Pt2KSe3 [R-3m], conduction-band electrons | HSE06+SOC | Seebeck coefficient at 900 K (doping 1e+18 per cm³) -615 μV/K | Seebeck coefficient at 900 K (doping 1e+19 per cm³) -418 μV/K | Seebeck coefficient at 900 K (doping 1e+20 per cm³) -227 μV/K | Seebeck coefficient at 900 K (doping 1e+21 per cm³) -80 μV/K
BiLaO2Se [P2_1/m] | r2SCAN shifted to the HSE06 gap | refractive index at 589 nm (along b) 2.64 | refractive index at 589 nm (along a) 2.65 | refractive index at 589 nm (perpendicular to the ab plane) 2.76
monoclinic ZrO2, vacancy–Si defect pair (V_Zr–Si_Zr) | HSE | metastable transition level above valence band (-1/-2) 1.87 eV | metastable transition level below conduction band (-1/-2) 3.34 eV | metastable transition level above valence band (-2/-3) 1.48 eV | metastable transition level below conduction band (-2/-3) 3.73 eV
TlEu2Se3 [Immm] | r2SCAN+rVV10 | states at the Fermi level 1.15 per eV per atom
C10H20MoN2O2 [P-1] | r2SCAN+rVV10 | electrons per atom (filled shells, N 2p) 3.5 | band centre from the valence band top (filled shells, N 2p) -4.75 eV | electrons per atom (filled shells, H 1s) 0.6 | band centre from the valence band top (filled shells, H 1s) -6.41 eV | electrons per atom (filled shells, Mo 4d) 4.6 | band centre from the valence band top (filled shells, Mo 4d) -2.25 eV
Co4TiMg [F-43m] | r²SCAN | colour CIELAB (L*) 81 | colour CIELAB (a*) 4 | colour CIELAB (b*) -1 | colour CIELAB (C*) 4
Ag3(SeO4)F [P-43m] | r2SCAN+SOC (remark: The undoped crystal's own electrons and holes change the coefficient by 10 μV/K or more up to 10¹⁸ per cm³ at 600 K and up to 10²⁰ at 900 K, and the second set's often at heavier doping and lower temperature too. Those values, of which some even have their sign reversed, hang on the gap, and on giving electrons and holes the same relaxation time. r2SCAN usually makes a gap too narrow. HSE06 gives these bands a gap of 1.97 eV) | undoped carriers of each sign (600 K) 2.3e+17 per cm³ | undoped carriers of each sign (900 K) 3.8e+18 per cm³
Mg2ZnP2 [P3m1], P on Zn's site | HSE (remark: further charges may be stable) | transition level above valence band (+3/+1) 0.33 eV | transition level below conduction band (+3/+1) 1.33 eV | transition level above valence band (+1/-3) 0.88 eV | transition level below conduction band (+1/-3) 0.77 eV
SnIn2Ir2RhY3 [Amm2] | r²SCAN | colour CIELAB (L*) 74 | colour CIELAB (a*) -3 | colour CIELAB (b*) -5 | colour CIELAB (C*) 6
HfNI [Pmmn] | r2SCAN+rVV10 shifted to the HSE06 gap | computed onset above band gap 0.22 eV | onset of direct absorption at 10 per μm 4.24 eV | direct absorption at 589 nm 0.00 per μm | efficiency of an ideal solar cell 0.5 μm thick by direct absorption 7.4 %
diamond-cubic Ge [Fd-3m], As on Ge's site next to a vacancy of Ge | HSE | binding energy (positive if they attract) (Fermi level at the valence band's top) 0.77 eV | binding energy (positive if they attract) (Fermi level at mid-gap) 1.11 eV | binding energy (positive if they attract) (Fermi level at the conduction band's bottom) 1.43 eV | binding energy (positive if they attract) (between neutral defects) 1.52 eV
a-Si0.92Ca0.08OxNy (N/(N+O) = 0.76) | r2SCAN+rVV10 (remark: a learned potential made the glass; this method failed its lab check; its conductivities tend to be low) | Allen-Feldman thermal conductivity (600 K) 1.54 W/(m K)